Calculated properties

According to DFT (LDA), VTlF8 in #38 has a formation energy per atom of -2.50 eV atom⁻¹.

According to DFT-r2SCAN, Tl5KO3 in #157 has a formation energy per atom of -0.82 eV atom⁻¹.

According to TM, In7Te10 in #155 (remark: doubtful: it includes the strain energy of another functional's geometry) has a formation energy per atom of -0.29 eV atom⁻¹.

According to DFT-PBEsol, Ni2YbAs2 in #139 has a formation energy per atom of -0.76 eV atom⁻¹.